Calculated properties

crystal & symmetry & theory & result \\
\hline
Zr$_{2}$N$_{2}$Po & P2$_{1}$/m & r2SCAN & cell volume (10 atoms) 191.0 Å³; volume per atom 19.10 Å³ \\
Ba$_{2}$ZrTiO$_{6}$ & Fm$\bar{3}$m & PET-OMAD-S (machine-learned potential) & cell volume 541.2 Å³; number of formula units Z 4; volume per atom 13.53 Å³ \\
β-Na$_{2}$S$_{2}$ & - & vdW-DF-cx & cell volume (8 atoms) 177.8 Å³; volume per atom 22.22 Å³ \\
Ru$_{7}$Co & Fm$\bar{3}$m & optB86b-vdW & cell volume 421.5 Å³; number of atoms in the cell 32; volume per atom 13.17 Å³ \\
FeSn$_{2}$ & Fmmm & PBEsol & cell volume 435.5 Å³; number of atoms in the cell 24 \\
CdHgTe$_{2}$ & P3m1 & Stillinger-Weber (force field) & cell volume (4 atoms) 135.4 Å³ \\
ferroelectric orthorhombic ZrO$_{2}$ & - & MACE-MPA-0 (machine-learned potential) & cell volume (12 atoms) 141.8 Å³ \\
Sr4Fe2Ti2O11 & Cc & r2SCAN & cell volume 968.2 Å³; number of formula units Z 4 \\
Al$_{2}$AsPSe$_{6}$Te$_{2}$ & P1 & PET-OMat-S (machine-learned potential) & cell volume 359.9 Å³; number of formula units Z 1 \\
Nb$_{3}$Co$_{2}$PtSi$_{3}$ & P3m1 & SevenNet-l3i5 (machine-learned potential) & cell volume (Z = 1) 143.8 Å³; volume per atom 15.98 Å³ \\
GaBr2I & C2/m & HSE06+D3 & cell volume (Z = 4) 504.9 Å³ \\
WRe$_{2}$S$_{5}$Te & Cm & LDA & cell volume (Z = 2) 332.4 Å³ \\
HfTaCo$_{5}$Ni & Immm & r2SCAN & cell volume 196.0 Å³; number of atoms in the cell 16; volume per atom 12.25 Å³ \\
GeSe & P63mc & rev-vdW-DF2 & cell volume 114.2 Å³; number of formula units Z 2 \\
Tl$_{3}$Ge$_{2}$F$_{11}$ & P$\bar{1}$ & r2SCAN & cell volume 253.9 Å³; number of atoms in the cell 16 \\
KB$_{3}$SeO$_{7}$ & P2$_{1}$/c & r2SCAN & cell volume (48 atoms) 705.6 Å³ \\
FeRuCo$_{3}$Ni$_{3}$ & P$\bar{4}$m2 & MACE-MPA-0 (machine-learned potential) & cell volume (8 atoms) 92.11 Å³ \\
Y$_{2}$HfN$_{3}$ & C2/m & r2SCAN+SOC & cell volume 160.9 Å³; number of formula units Z 2 \\
Ag$_{2}$Si & R$\bar{3}$m & HSE06 & cell volume (hexagonal axes, Z = 6) 316.8 Å³ \\
A-type Y$_{2}$O$_{3}$ & - & optB88-vdW & cell volume (5 atoms) 68.06 Å³ \\
ScMg$_{4}$Pt$_{15}$ & P4/mmm & r2SCAN & cell volume 305.4 Å³; number of formula units Z 1 \\
V$_{3}$Si$_{5}$Ge & C2 & r2SCAN & cell volume 230.5 Å³; number of atoms in the cell 18 \\
RuCo$_{2}$Ni$_{2}$Si$_{10}$ & R3m & r2SCAN & cell volume (hexagonal axes, 45 atoms) 588.9 Å³; volume per atom 13.09 Å³ \\
CO$_{2}$ & P4$_{2}$/mnm & optB86b-vdW & cell volume 84.16 Å³; number of formula units Z 2 \\
Nd8PoO3(AsO4)7F & P1 & r2SCAN & cell volume 648.5 Å³; number of atoms in the cell 48 \\
TaCrIr$_{6}$ & P4/mmm & r2SCAN & cell volume (Z = 1) 115.4 Å³ \\
Ba$_{2}$Ca$_{2}$SiGeS$_{8}$ & Pm & PBEsol & cell volume (14 atoms) 339.6 Å³ \\
AlB$_{3}$N$_{4}$ & Amm2 & r2SCAN & cell volume (Z = 2) 116.9 Å³ \\
In5Ga3Te4Se4 & P3m1 & r2SCAN+D3(BJ) & cell volume 490.7 Å³; number of formula units Z 1 \\
pyrite-type PtP2 & Pa-3 & PET-OMAD-S (machine-learned potential) & cell volume (Z = 4) 184.7 Å³; volume per atom 15.39 Å³ \\
SrAs2O6 & P-31m & r2SCAN & cell volume (9 atoms) 112.6 Å³ \\
MgHfZn & P4/nmm & PBEsol & cell volume 112.8 Å³; number of atoms in the cell 6 \\